When Y2Pt4SnSi3 [P-4m2] is calculated with r2SCAN meta-GGA, the reflectivity at 450 nm is 38 %, the reflectivity at 550 nm is 51 %, the reflectivity at 633 nm is 48 % and the reflectivity at 650 nm is 47 %.

When GaPtRuHf [I-4m2, no. 119] is calculated with r2SCAN meta-GGA, the reflectivity at 450 nm is 48 %, the reflectivity at 550 nm is 47 %, the reflectivity at 633 nm is 50 % and the reflectivity at 650 nm is 51 %.

When TaTiB4 [Immm, no. 71] is calculated with r2SCAN meta-GGA, the reflectivity at 450 nm is 45 %, the reflectivity at 550 nm is 54 %, the reflectivity at 633 nm is 60 % and the reflectivity at 650 nm is 60 %.

When Zn2Pt8Sb [C2/m, no. 12] is calculated with r2SCAN meta-GGA, the reflectivity at 450 nm is 56 %, the reflectivity at 550 nm is 60 %, the reflectivity at 633 nm is 62 % and the reflectivity at 650 nm is 62 %.

When Au2Ga3Al [P-4m2] is calculated with r2SCAN meta-GGA, the reflectivity at 450 nm is 65 %, the reflectivity at 550 nm is 52 %, the reflectivity at 633 nm is 54 % and the reflectivity at 650 nm is 58 %.

When Ga2Ni9V [P4/mmm, no. 123] is calculated with r2SCAN meta-GGA, the reflectivity at 450 nm is 65 %, the reflectivity at 550 nm is 68 %, the reflectivity at 633 nm is 69 % and the reflectivity at 650 nm is 70 %.

We ran r2SCAN meta-GGA on AuIn4 [Ccce] and found that its reflectivity at 450 nm is 83 %, its reflectivity at 550 nm is 83 %, its reflectivity at 633 nm is 83 % and its reflectivity at 650 nm is 82 %.

When Sr2Ag2In [C2/c] is calculated with r2SCAN meta-GGA, the reflectivity at 450 nm is 61 %, the reflectivity at 550 nm is 67 %, the reflectivity at 633 nm is 67 % and the reflectivity at 650 nm is 67 %.

When Pd2NiCa2 [Immm, no. 71] is calculated with r2SCAN meta-GGA, the reflectivity at 450 nm is 53 %, the reflectivity at 550 nm is 51 %, the reflectivity at 633 nm is 53 % and the reflectivity at 650 nm is 53 %.

We ran r2SCAN meta-GGA on PdNi6Co [P4/mmm, no. 123] and found that its reflectivity at 450 nm is 67 %, its reflectivity at 550 nm is 70 %, its reflectivity at 633 nm is 72 % and its reflectivity at 650 nm is 73 %.

When Mn4Rb3F12 [Im-3m, no. 229] is calculated with r²SCAN+U, the reflectivity at 450 nm is 2 %, the reflectivity at 550 nm is 1 %, the reflectivity at 633 nm is 0.0 % and the reflectivity at 650 nm is 0.0 %.

When Sc5CuS4 [C2/m, no. 12] is calculated with r2SCAN meta-GGA, the reflectivity at 450 nm is 29 %, the reflectivity at 550 nm is 51 %, the reflectivity at 633 nm is 59 % and the reflectivity at 650 nm is 60 %.

When Sr3In2Ga4 [C2/m] is calculated with r2SCAN meta-GGA, the reflectivity at 450 nm is 42 %, the reflectivity at 550 nm is 41 %, the reflectivity at 633 nm is 53 % and the reflectivity at 650 nm is 53 %.

When Mg3PdCu2In3 [P-62m] is calculated with r2SCAN meta-GGA, the reflectivity at 450 nm is 76 %, the reflectivity at 550 nm is 73 %, the reflectivity at 633 nm is 70 % and the reflectivity at 650 nm is 69 %.

We ran r2SCAN meta-GGA on ZrIrAs [Imm2] and found that its reflectivity at 450 nm is 49 %, its reflectivity at 550 nm is 45 %, its reflectivity at 633 nm is 48 % and its reflectivity at 650 nm is 49 %.

When Fe3Al [I4/mmm] is calculated with r2SCAN meta-GGA, the reflectivity at 450 nm is 52 %, the reflectivity at 550 nm is 53 %, the reflectivity at 633 nm is 57 % and the reflectivity at 650 nm is 57 %.